With r2SCAN meta-GGA, we obtain for orthorhombic CsAsO3 (space group Pma2, no. 28) an electronic permittivity of 2.60, a lowest optical vibration at Γ of -54 cm⁻¹ and a highest vibration at Γ, with the longitudinal shift of 990 cm⁻¹.
With r2SCAN meta-GGA, we obtain for triclinic Lu2Zr3O9 (space group P-1, no. 2) an electronic permittivity of 4.56, a lowest optical vibration at Γ of 75 cm⁻¹, a highest vibration at Γ, with the longitudinal shift of 698 cm⁻¹ and a mean frequency of the polar vibrations of 205 cm⁻¹.
Calculations on rhombohedral Be3AlN3 (space group R3m, no. 160) with r2SCAN meta-GGA yield an electronic permittivity of 4.35, a lowest optical vibration of 223 cm⁻¹, a highest vibration at Γ, with the longitudinal shift of 1084 cm⁻¹ and a width of negative permittivity between 770 and 1250 cm⁻¹ of 208 cm⁻¹.
Calculations on orthorhombic Li3AuS2 (space group Ibam, no. 72) with r2SCAN meta-GGA yield an electronic permittivity of 5.12.
With r2SCAN meta-GGA, we obtain for rhombohedral Be3TaBO7 (space group R3m, no. 160) an electronic permittivity of 3.49, a lowest optical vibration at Γ of 191 cm⁻¹ and a highest vibration at Γ, with the longitudinal shift of 1111 cm⁻¹.
With r2SCAN meta-GGA, we obtain for orthorhombic SnBrF (space group Aem2, no. 39) an electronic permittivity of 4.77.
With r2SCAN meta-GGA, we obtain for orthorhombic Ra2PbF6 (space group Immm, no. 71) an electronic permittivity of 2.56, a lowest optical vibration at Γ of -46 cm⁻¹ and a highest vibration at Γ, with the longitudinal shift of 320 cm⁻¹.
Calculations on orthorhombic ScCl2F (space group Immm, no. 71) with r2SCAN meta-GGA yield an electronic permittivity of 2.92, a lowest optical vibration of 104 cm⁻¹, a highest vibration at Γ, with the longitudinal shift of 592 cm⁻¹, a largest principal refractive index of 1.85 and a largest principal Born charge of Sc of 4.56 e.
Calculations on trigonal KAu3S2 (space group P-3m1, no. 164) with r2SCAN meta-GGA yield an electronic permittivity of 5.73, a lowest optical vibration of 43 cm⁻¹, a highest vibration at Γ, with the longitudinal shift of 339 cm⁻¹ and a frequency of K in step with its own copies of 55 cm⁻¹.
Calculations on SnGeTeI2 (space group P3m1) with r2SCAN meta-GGA yield an electronic permittivity of 12.31.
Calculations on triclinic LiBeBO3 (space group P-1, no. 2) with r2SCAN meta-GGA yield an electronic permittivity of 2.62, a lowest optical vibration of 151 cm⁻¹, a highest vibration at Γ, with the longitudinal shift of 1509 cm⁻¹ and a polar coupling factor 1/ε∞ − 1/ε0 of 0.211.
Calculations on orthorhombic Hf2ON2 (space group Immm, no. 71) with r2SCAN meta-GGA yield an electronic permittivity of 6.39, a lowest optical vibration at Γ of 108 cm⁻¹, a highest vibration at Γ, with the longitudinal shift of 748 cm⁻¹ and a mean frequency of the polar vibrations of 117 cm⁻¹.
Calculations on trigonal CaMg2N2 (space group P-3m1, no. 164) with r2SCAN meta-GGA yield an electronic permittivity of 5.18, a lowest optical vibration of 187 cm⁻¹ and a highest vibration at Γ, with the longitudinal shift of 651 cm⁻¹.
Calculations on rhombohedral Pb5Po3Se2 (space group R-3m, no. 166) with r2SCAN meta-GGA yield an electronic permittivity of 26.48.
With r2SCAN meta-GGA, we obtain for alpha-NaVO3 an electronic permittivity of 3.17, a lowest optical vibration at Γ of 61 cm⁻¹ and a highest vibration at Γ, with the longitudinal shift of 1027 cm⁻¹.
With r2SCAN meta-GGA, we obtain for monoclinic NbOI2Cl (space group C2, no. 5) an electronic permittivity of 5.73.